{"formula": "BaCu3Si2", "sg": "C2/m", "xc": "r²SCAN", "interband contribution to ε2 at 3 eV": 9.4, "interband contribution to ε2 at 5 eV": 7.0}
{"formula": "Ge (germanium)", "xc": "r²SCAN", "energy separation between the two highest valence bands [eV]": 0.00}
{"formula": "La2YO3", "sg": "P-3m1", "xc": "r²SCAN", "O 2p electron count per atom (filled states)": 4.8, "occupied O 2p band center relative to the Fermi level [eV]": -5.63}
{"formula": "ZnO (zinc monoxide)", "case": "F–H complex (F_{O}–H_{i})", "xc": "HSE06", "remark": "F_O–H_i(+2) is lower with its parts further apart; shallow levels aren't counted", "most positive stable charge state [e]": 2}
{"formula": "CrGeNO", "sg": "P4/mmm, no. 123", "xc": "r²SCAN", "ρλ along the worst axis [×10⁻¹⁶ Ω m²]": 43.5}
{"formula": "AuPdZr4", "sg": "I422, no. 97", "xc": "r²SCAN", "softest optical mode frequency at q = 0 (negative if unstable) [cm⁻¹]": 97.40}
{"formula": "IrPdZr6", "sg": "I4/mmm, no. 139", "xc": "r²SCAN", "modulus of rigidity (G) [GPa]": 50.3, "Young's modulus [GPa]": 133, "Poisson's ratio ν": 0.32, "ρ [g/cm3]": 8.56, "bulk modulus [GPa]": 121, "universal elastic anisotropy (AU)": 0.49}
{"formula": "CaAgScS3", "sg": "P21/m", "case": "Fe on Sc's site, in the growth that favours it most", "xc": "r²SCAN with HSE06 band edges", "formation energy with the Fermi level at midgap [eV]": 0.36}
{"formula": "ordered Ga0.5Al0.5P0.625As0.375", "sg": "Pmm2, no. 25", "case": "8 GPa", "xc": "HSE06", "strong-absorption onset (α = 10 μm⁻¹) [eV]": 3.677, "589 nm reflectivity [%]": 26.36, "589 nm refractive index": 3.111, "k at 589 nm": 0.002, "193 nm refractive index": 2.134}
{"formula": "Cu2CdSnSe2S2", "sg": "C2", "case": "F on S's site", "xc": "r²SCAN with HSE06 band edges", "charge-state transition level (1+/1−) referenced to the VBM [eV]": 0.74, "charge-state transition level (1+/1−) under the CBM [eV]": 0.11}
{"formula": "AlAu3Zn2", "sg": "Cmmm, no. 65", "case": "2.5 GPa", "xc": "HSE06", "theoretical band-gap energy [eV]": 0.00}
{"formula": "Ba3NbO8Sr3", "sg": "R-3m, no. 166", "xc": "r²SCAN", "plasma energy ħω_p [eV]": 1.23, "Fermi velocity vF (rms) [×10⁵ m/s]": 2.24, "interconnect figure of merit ρλ [×10⁻¹⁶ Ω m²]": 76.6, "ωp,min [eV]": 0.86, "ωp,max [eV]": 1.38, "product of bulk resistivity and mean free path (ρ0λ) along the optimal axis [×10⁻¹⁶ Ω m²]": 62.8}
{"formula": "CuKS4U", "sg": "P-1, no. 2", "xc": "r²SCAN", "me* at 13° from the ab-plane normal [m0]": 4.7, "electron effective mass in a direction tilted 12 degrees from the a axis [m0]": 7.6}
{"formula": "FeGaRh2", "sg": "P4/mmm, no. 123", "xc": "r²SCAN", "Ga 4p electron count per atom (filled states)": 2.3, "occupied Ga 4p band center relative to the Fermi level [eV]": -4.42}
{"formula": "AuFRb2", "sg": "Cmcm, no. 63", "xc": "CAM-B3LYP", "theoretical direct gap Eg,dir [eV]": 3.042}
{"formula": "As4HgIn4Se", "sg": "R3m, no. 160", "case": "calculated at 300 K", "xc": "r²SCAN+rVV10", "median group velocity vg of the heat carriers in the most thermally resistive direction [km s⁻¹]": 1.6, "τ_median of heat carriers along the axis of smallest κ [ps]": 24}
{"formula": "Ti3Zn", "sg": "Pm-3n", "xc": "vdW-DF-C09", "N(E) within ~0.2 eV of EF [states/eV per atom]": 1.003}
{"formula": "Ti2NiRuSb2", "sg": "I-42d", "xc": "r²SCAN", "remark": "signs depend on the cell's orientation", "SHG tensor component d14 [pm/V]": -14.4}
{"formula": "Tl3SrMn2Cl9", "sg": "P-3m1", "xc": "r²SCAN+U+rVV10", "electron effective mass m* [m0]": 0.55}
{"formula": "BCoO3", "sg": "P-1, no. 2", "xc": "r²SCAN+U", "Néel point [K]": 99, "magnetic ordering temperature in the mean-field approximation [K]": 139, "asymptotic Curie temperature [K]": -136, "magnon bandwidth [meV]": 21, "spin-wave velocity along the fastest direction [km s⁻¹]": 11, "minimum spin-wave velocity [km s⁻¹]": 3.8}
{"formula": "Ga2MgPd2Sr", "sg": "P-3m1, no. 164", "xc": "r²SCAN", "reflectivity at 450 nm [%]": 42, "reflectivity at 550 nm [%]": 76, "reflectivity at 633 nm [%]": 78, "reflectivity at 650 nm [%]": 77}
{"formula": "Cu3NiPt12", "sg": "P4/mmm, no. 123", "xc": "r²SCAN", "d(log moment)/d(log volume)": 1.06, "bulk modulus [GPa]": 247}
{"formula": "Hg4SSe2Te", "sg": "P-4m2", "case": "on the lattice of Cd4SSe2Te", "xc": "PET-MAD-S 1.6 (machine-learned potential)", "softest optical mode frequency at q = 0 (negative if unstable) [cm⁻¹]": 13.79}
{"formula": "AgSr4", "sg": "I4/m, no. 87", "xc": "r²SCAN", "ρλ along the worst axis [×10⁻¹⁶ Ω m²]": 28.3}